First-principles data

* B4NP2As in R3m: PET-OMat-S (machine-learned potential) volume 10.9 A^3/atom
* Hg2IrBr8 in C2/m: r2SCAN+rVV10 hull distance 24 meV atom⁻¹, cohesion energy 2.32 eV per atom, volumetric mass density 6.33 g/cm^3, energy of formation including the spin-orbit interaction -0.413 eV per atom
* Ba2ZnO3(001)/SiSe2(110): r2SCAN+rVV10 work of separation (WoS) 0.35 J m-2, minimum distance across the interface d_min 3.42 Å, interface dipole -0.02 eV
* CrRu3Ga2 in P4/mmm: r2SCAN d ln μ/d ln V of the magnetic moment μ 3.41, bulk modulus 225 GPa
* α-Ge(110) slab, a half layer of Ge termination above Ge: r2SCAN mean of the two principal surface stresses (tension positive) 0.5 N/m
* MnP-type IrSi in Pnma: HSEsol E_f -0.88 eV per atom [observed: formation enthalpy -134 kJ/mol (298 K)]
* gray Se, selenium self-interstitial (Se_i), under the most favorable growth conditions for the defect: r2SCAN+rVV10 with HSE06 band edges (remark: further charges may be stable) ΔHf (EF = E_VBM + Eg/2) 0.94 eV
* non-crystalline O-La (40 at.% La, balance O), gold at an interstitial site (Au_i), arithmetic mean over sites: r2SCAN (remark: the same calculation in HSE06 failed its lab check; a learned potential made the glass) E(+2/+3) - E_VBM 0.91 eV, E(+1/+2) - E_VBM 0.42 eV, E(0/+1) - E_VBM 2.63 eV, acceptor ionization energy (-1/0) 1.00 eV, E(+1/+3) - E_VBM 0.67 eV, E(-1/+1) - E_VBM 1.81 eV
* C12H14MnN4O14 in P-1: r2SCAN+U+rVV10 VBM offset between the two spin channels 1.56 eV, fully spin-polarised energy range at the bottom of the conduction band 0.04 eV
* BaGe2O4 in P21/c: r2SCAN computed energy gap 3.95 eV
* Hf2TlC MAX phase, free carriers (electrons): HSE06+SOC thermoelectric power at room temperature and a carrier density of 1e+18 cm⁻³ 1 μV/K, thermoelectric power at room temperature and a carrier density of 1e+19 cm⁻³ 1 μV/K, thermoelectric power at room temperature and a carrier density of 1e+21 cm⁻³ -1 μV/K
* CuZnW2O8 in P1: r2SCAN+U electron occupation of the 3d subshell per copper atom 9.1, occupied Cu 3d band center relative to the valence band maximum -3.21 eV, electron occupation of the 3d subshell per zinc atom 9.9, occupied Zn 3d band center relative to the valence band maximum -4.23 eV, electron occupation of the 5d subshell per tungsten atom 3.0, occupied W 5d band center relative to the valence band maximum -4.34 eV
* Sr4Sn3O10 in I4/mmm, (100) surface, ending in Sr4Sn3O10 over Sr4Sn3O10: r2SCAN occupied surface-state energy relative to the VBM 0.35 eV, empty surface state depth below EC 0.82 eV, mean of the two principal surface stresses (tension positive) 1.6 N/m
* Mg2Pd3Sb in P-3m1, +2.4% (0001) biaxial strain, out-of-plane dimension fixed: OFR2 (remark: doubtful) strain-induced change in total energy 14.64 meV atom⁻¹
* Co3Be2Ge in P-3m1: r2SCAN plasma energy ħω_p 5.10 eV, root-mean-square Fermi velocity 6.09 ×10⁵ m/s, electrical resistivity times electron MFP 12.0 ×10⁻¹⁶ Ω m², minimum plasma frequency 4.99 eV, largest intraband plasma frequency 5.16 eV, resistivity × MFP along the best axis 11.9 ×10⁻¹⁶ Ω m²
* SnN2 in Pa-3: PBEsol volume 11.0 A^3/atom
* non-crystalline Se0.75As0.15Ge0.1: r2SCAN with HSE06's shift (remark: a learned potential made the glass) refractive index at 1550 nm 2.615
* Ti5Mo2Zn2C6 in R3m: r2SCAN volumetric mass density 6.21 g/cm^3, energy relative to competing phases 44 meV atom⁻¹, cohesion energy 6.22 eV per atom, DOS at EF 0.34 per eV per atom
* YRhPt in Imma: r2SCAN computed energy gap 0.00 eV
* Mg2SiO4 in P-3m1, -1.6% biaxial strain in the (0001) plane: HSE06 cell parameter a 5.846 Å, c 4.803 Å, volumetric mass density 3.287 g/cm^3, average distance from each atom to its closest neighbor 1.759 Å, shortest center-to-vertex distance in the Si coordination polyhedron 1.613 Å, first-shell Si bond distance (max.) 1.650 Å [observed: unstrained Mg2SiO4 (forsterite, Pnma): density 3.22 g/cm³ (theoretical density)]
* Rb2ZnI4 in P21/m, (001) surface, ending in Rb over I, from the bulk band edges: r2SCAN+rVV10 surface electron affinity χ -0.03 eV
* MgSc6Si2S14 in P3: r2SCAN modulus of rigidity 39 GPa, tensile modulus 98 GPa
* Tl4Sn5Sb8Se24 in C2/m: r2SCAN+rVV10 D(EF) with spin-orbit interaction 0.09 per eV per atom
* Ag2PdSn in P4/mmm: PET-OMAD-S (machine-learned potential) volume 17.2 A^3/atom